{"compound": "Rh7IrPt4", "space_group": "P-3m1", "method": "r2SCAN", "volume of the unit cell (Z = 1) [Å³]": 171.6}
{"compound": "stishovite (SiO2)", "space_group": "P42/mnm", "method": "LDA", "cell volume [Å³]": 46.01, "number of formula units Z": 2}
{"compound": "FeAl2O4", "space_group": "I41/amd", "method": "r²SCAN+rVV10", "cell volume V [Å³]": 267.7, "number of atoms in the cell": 28}
{"compound": "ordered InP0.5As0.5", "space_group": "P3m1", "method": "PBE", "volume of the conventional unit cell (4 atoms) [Å³]": 111.5}
{"compound": "zinc-blende Sn0.5Ge0.5", "method": "GFN1-xTB (tight binding)", "volume of the conventional unit cell [Å³]": 226.2, "number of atoms in the cell": 8}
{"compound": "Sr3GeO5", "space_group": "I4/mcm", "method": "r²SCAN0", "unit cell volume (36 atoms) [Å³]": 524.2}
{"compound": "NbWIrO9", "space_group": "P3m1", "method": "HSE06", "cell volume V (Z = 1) [Å³]": 163.5}
{"compound": "Co3InAl2", "space_group": "P4/mmm", "method": "HSEsol", "volume of the unit cell (Z = 1) [Å³]": 71.84}
{"compound": "Sr3Pd3Ga2Sn", "space_group": "Ima2", "method": "PBEsol", "volume of the conventional unit cell [Å³]": 800.5, "number of formula units Z": 4, "volume per atom [Å³]": 22.23}
{"compound": "Li5Cl4F", "space_group": "R-3m", "method": "vdW-DF2", "cell volume (hexagonal axes) [Å³]": 468.7, "number of atoms in the cell": 30}
{"compound": "VZn3", "space_group": "Pm-3m", "method": "LDA", "conventional cell volume [Å³]": 51.07, "number of formula units Z": 1}
{"compound": "TaNbPt14", "space_group": "P-1", "method": "PBEsol", "conventional cell volume (16 atoms) [Å³]": 243.3}
{"compound": "RaPb3Cl8", "space_group": "Pm-3m", "method": "r²SCAN+rVV10", "unit cell volume [Å³]": 356.3, "number of atoms in the cell": 12}
{"compound": "ordered W2.5Mo0.5Al", "space_group": "P-4m2", "method": "PBEsol", "unit-cell volume (8 atoms) [Å³]": 121.2}
{"compound": "KYF4", "space_group": "R-3m", "method": "PBEsol", "conventional cell volume (hexagonal axes) [Å³]": 282.0, "number of atoms in the cell": 18}
{"compound": "NaTlBr4", "space_group": "Cmcm", "method": "r²SCAN+rVV10", "cell volume [Å³]": 783.4, "number of formula units Z": 4}
{"compound": "Cu3TiTa3O11", "space_group": "R-3c", "method": "r²SCAN+U", "unit-cell volume (hexagonal axes, 108 atoms) [Å³]": 1236, "volume per atom [Å³]": 11.44}
{"compound": "CaGa", "space_group": "Pnma", "method": "HSE06", "volume of the unit cell (Z = 4) [Å³]": 215.3, "volume per atom [Å³]": 26.91}
{"compound": "Ra2ScSbO6", "space_group": "Fm-3m", "method": "revTPSS", "volume of the conventional unit cell (40 atoms) [Å³]": 580.0, "volume per atom [Å³]": 14.50}
{"compound": "V3Zn2C", "space_group": "P4132", "method": "PBE", "volume of the conventional unit cell (24 atoms) [Å³]": 292.1}
{"compound": "EuPd2Si2", "space_group": "I4/mmm", "method": "HSE06+D3", "volume of the unit cell [Å³]": 170.9, "number of formula units Z": 2}
{"compound": "NaLiTa2Se6", "space_group": "R3", "method": "LDA", "cell volume (hexagonal axes, 30 atoms) [Å³]": 652.9}
{"compound": "Ca2Rh3Mg", "space_group": "R-3m", "method": "PBEsol", "volume of the unit cell (hexagonal axes) [Å³]": 326.9, "number of formula units Z": 3}
{"compound": "Te2O2SeS", "space_group": "Pm", "method": "BEEF-vdW", "remark": "doubtful: it relaxed to a cell whose proportions differ from the given one's by over 8%", "unit cell volume [Å³]": 143.0, "number of formula units Z": 1, "volume per atom [Å³]": 23.83}
{"compound": "Ti4NbMoNi2", "space_group": "P4/mmm", "method": "r²SCAN+rVV10", "unit cell volume [Å³]": 118.2, "number of formula units Z": 1}
{"compound": "Ag5Pd3", "space_group": "C2/m", "method": "EAM (force field)", "unit cell volume [Å³]": 257.2, "number of formula units Z": 2, "volume per atom [Å³]": 16.07}
{"compound": "LiGeI3", "space_group": "P3m1", "method": "r²SCAN+D4", "unit cell volume [Å³]": 174.3, "number of atoms in the cell": 5}
{"compound": "Ta2Si3C5", "space_group": "P3m1", "method": "PBE", "unit-cell volume (Z = 1) [Å³]": 120.8, "volume per atom [Å³]": 12.08}
{"compound": "HgCd2SSe2", "space_group": "P3m1", "method": "PET-MAD-S 1.6 (machine-learned potential)", "volume of the conventional unit cell [Å³]": 167.7, "number of atoms in the cell": 6}
{"compound": "IrNiCu4", "space_group": "P4/mmm", "method": "r²SCAN+rVV10", "volume of the unit cell (Z = 1) [Å³]": 70.21}
{"compound": "Fe7Pt", "space_group": "Cmmm", "method": "PBE", "unit cell volume [Å³]": 197.4, "number of atoms in the cell": 16}
{"compound": "Ti12Cu3Ni", "space_group": "I4/mmm", "method": "PBEsol", "unit cell volume [Å³]": 483.5, "number of formula units Z": 2}